With HSE06, we obtain for LiMoO2 in P-1 a magnetic moment of 0.00 μB/formula unit.

With r²SCAN, we obtain for Cr3Rb2CsSe6 in Cm (remark: another spin order may be lower) a magnetic moment of 9.0 μB per formula unit.

With r2SCAN-L, we obtain for Nb4CrFe3 in P4/mmm (remark: another spin order may be lower) a net moment of 2.41 μB/formula unit.

Calculations on Mg2TeS in Pna21 with r2SCAN+rVV10 yield a total spin moment per formula unit of 0.00 μB.